{"compound": "Ge11Si", "space_group": "No. 8", "method": "GFN1-xTB (tight binding)", "cell volume [Å³]": 580.8, "number of formula units Z": 2}
{"compound": "HgIrLi2", "space_group": "No. 139", "method": "DFT-LDA", "unit cell volume [Å³]": 107.8, "number of formula units Z": 2}
{"compound": "Lu3O3ClF2", "space_group": "P-3m1", "method": "DFT (PBE)", "unit cell volume [Å³]": 277.7, "number of atoms in the cell": 18}
{"compound": "AgCuInGaSe4", "space_group": "I-4", "method": "r2SCAN+rVV10", "conventional cell volume [Å³]": 389.4, "number of atoms in the cell": 16}
{"compound": "Cs3RbGd4Se8", "space_group": "No. 166", "method": "PET-OMat-S (machine-learned potential)", "volume of the conventional unit cell (hexagonal axes) [Å³]": 1605, "number of atoms in the cell": 48}
{"compound": "GaBrCl2", "space_group": "No. 1", "method": "PET-OMAD-S+D3(BJ) (machine-learned potential)", "cell volume V (Z = 2) [Å³]": 186.1}
{"compound": "Au2Ga2Sb", "space_group": "I4/mmm", "method": "DFT (r2SCAN)", "cell volume V [Å³]": 197.6, "number of atoms in the cell": 10}
{"compound": "Cd3InGaSnO8", "space_group": "No. 8", "method": "DFT-LDA", "unit cell volume (28 atoms) [Å³]": 367.8, "volume per atom [Å³]": 13.14}